Computed values

| Compound | Space group | observed | Functional | Result |
|---|---|---|---|---|
| brookite TiO2 | Pbca | TiO2 (phase not stated): Debye temperature = 760 K (calorimetric, low-temperature limit) | DFT-r2SCAN | max. phonon frequency 872 cm^-1; highest long-wavelength LO phonon frequency ω$_{LO}$ 872 cm^-1; centroid of the phonon DOS 391 cm^-1; Θ$_D$ from the first moment of the phonon DOS 750 K; width of the widest forbidden frequency range between phonon bands 0 cm^-1; zero-point vibrational energy 72.7 meV per atom |
| LiNiBr$_4$ | I-4 | - | DFT-HSE06 | formation enthalpy -0.91 eV/atom |
| Ba$_2$SnO$_4$ (001) (I4/mmm)/MgO (100) (Fm-3m) heterointerface | - | - | r²SCAN+rVV10 with HSE06 band edges | hole barrier from Ba$_2$SnO$_4$ into MgO -0.330 eV; electron barrier from MgO into Ba$_2$SnO$_4$ -2.60 eV |
| HfPdAg | P4/nmm | - | DFT-r2SCAN | Hf–Pd nearest-neighbor distance 2.76 Å; closest Ag–Ag contact distance 2.84 Å |